r2SCAN predicts that Au2 Ge1 Mg8 [#71] has a states at the Fermi level per eV per atom of its element (Au 5d) of 0.026, a states at the Fermi level per eV per atom of its element (Ge 4s) of 0.031 and a states at the Fermi level per eV per atom of its element (Ge 4p) of 0.45. r2SCAN gives BaCu4Se2S [Cmcm] a magnetic moment of 0.00 μB per atom. r2SCAN+U gives Br1 Cr1 F6 K3 [#55] an electrons per atom (filled shells, K 3p) of 6.0, a band centre from the valence band top (filled shells, K 3p) of -11.07 eV, an electrons per atom (filled shells, Cr 3d) of 3.7, a band centre from the valence band top (filled shells, Cr 3d) of -3.40 eV, an electrons per atom (filled shells, Br 4p) of 5.8 and a band centre from the valence band top (filled shells, Br 4p) of -0.27 eV. r2SCAN+rVV10 gives C17H15BrO2 [#4] a field gradient Vzz (Br) of 73.3 ×10²¹ V/m², a field gradient's asymmetry (Br) of 0.08, a quadrupole coupling size (Br) of 547 MHz and a highest NQR line (Br) of 274 MHz. WC gives FeAl3Si2 [Pbcn] a density of states within about 0.4 eV of the Fermi level of 0.258 states/eV per atom. r2SCAN+U predicts that Mg2 Nb1 O6 V1 [#146] has an energy above hull of 39 meV/atom and a density of 4.53 g/cm³. r2SCAN gives Ge6 La11 Ni4 [#12] a shear modulus of 26.3 GPa, a Young's modulus of 68.8 GPa, a Poisson ratio of 0.31, a density of 6.58 g/cm³, a hydrostatic bulk modulus of 58.3 GPa and a universal anisotropy index of 0.44. PET-OMat-S (machine-learned potential) gives Cu2 Sn1 [#225] a lowest optical phonon at the zone centre (negative if imaginary) of 112.0 cm⁻¹. r2SCAN predicts that Ba1 Ga2 Ru1 Zn1 [#123] has an interband ε2 (3 eV) of 15 and an interband ε2 (5 eV) of 7.7. r2SCAN gives RuOsTe4 [P2/m] an energy above hull of 0.0 meV/atom, a cohesive energy of 4.19 eV/atom, a density of 9.57 g/cm³ and a formation energy with spin-orbit coupling of -0.259 eV/atom. HSE06 gives Br5 Li1 Mn1 Tl2 [#36] a theoretical least direct gap of 3.72 eV and a theoretical band gap with spin-orbit coupling of 2.97 eV. PBEsol predicts that the Al2 Fe1 Mn1(100) surface [#119] (film thickness 7.2 Å) has a magnetic moment of 1.29 μB per atom.